First-principles data

Lu2Ti2O7 (C2/m) by r²SCAN -> isochoric specific heat at 298 K 0.373 J/(g K)
BaAu$_{2}$S$_{2}$ (I4$_{1}$/amd, No. 141) by r²SCAN+rVV10 -> isochoric specific heat at 298 K 0.196 J/(g K)
orthorhombic dysprosium manganite by r²SCAN+U -> isochoric specific heat at 298 K 0.369 J/(g K)
KFe(SO$_{4}$)$_{2}$·H$_{2}$O (P2$_{1}$/m, No. 11) by r²SCAN+U -> isochoric specific heat at 298 K 0.762 J/(g K)
DyNbO4 (C2/c) by r²SCAN -> isochoric specific heat at 298 K 0.355 J/(g K)
Ca2SnO2S2 (C2/m) by r²SCAN -> isochoric specific heat at 298 K 0.508 J/(g K)
Ca$_{3}$BN$_{3}$ (P6$_{3}$/m, No. 176) by r²SCAN -> isochoric specific heat at 298 K 0.729 J/(g K)
Tm$_{2}$Cu(SO$_{4}$)$_{2}$(TeO$_{3}$)$_{2}$ (P-1, No. 2) by r²SCAN -> isochoric specific heat at 298 K 0.391 J/(g K)
Cs$_{3}$SbO$_{3}$ (P2$_{1}$3, No. 198) by r²SCAN+rVV10 -> isochoric specific heat at 298 K 0.274 J/(g K)
Li3AlF6 (Pna21) by r²SCAN -> isochoric specific heat at 298 K 1.20 J/(g K)
Y6MnSn2S14 (P3) by r²SCAN -> isochoric specific heat at 298 K 0.412 J/(g K)
CsGdMnSe3 (Cmcm) by r²SCAN+rVV10 -> isochoric specific heat at 298 K 0.248 J/(g K)
Zn4MnSe4S (Imm2) by r²SCAN -> isochoric specific heat at 298 K 0.353 J/(g K)
GdMoO4Br (P-1) by r²SCAN -> isochoric specific heat at 298 K 0.350 J/(g K)
CaMg$_{3}$O$_{4}$ (Pmmm, No. 47) by r²SCAN -> isochoric specific heat at 298 K 0.877 J/(g K)
Ag$_{2}$HgGeSeS$_{3}$ (Cm, No. 8) by r²SCAN -> isochoric specific heat at 298 K 0.281 J/(g K)